We ran r²SCAN on KPbF3 in P213 and found that its volume of the unit cell is 415.4 Å³ and its number of formula units Z is 4.
We ran PBEsol on trigonal TaSiC$_2$ in P3m1 and found that its volume of the unit cell (12 atoms) is 140.8 Å³ and its volume per atom is 11.73 Å³.
When triclinic C$_6$Al$_2$Cl$_{10}$N$_2$Se$_4$ in P$\bar{1}$ is calculated with r2SCAN+D3(BJ), the volume of the unit cell (Z = 1) is 557.0 Å³.
When C20H20Cl2N2O4 in P-1 is calculated with r2SCAN+rVV10, the volume of the unit cell (Z = 1) is 459.8 Å³.
When NiPdRhS4 in Imma is calculated with r²SCAN, the volume of the unit cell (Z = 4) is 466.8 Å³.
We ran PBEsol on tetragonal Pt$_5$Ta in P4/mmm and found that its volume of the unit cell (Z = 1) is 92.14 Å³.
We ran r²SCAN on rhombohedral Pt$_4$GeTe$_5$ in R$\bar{3}$m and found that its volume of the unit cell (hexagonal axes, 30 atoms) is 660.8 Å³ and its volume per atom is 22.03 Å³.
We ran PET-MAD-S 1.6 (machine-learned potential) on tetragonal CuGaRbAs$_2$ in P$\bar{4}$m2 and found that its volume of the unit cell is 132.4 Å³ and its number of atoms in the cell is 5.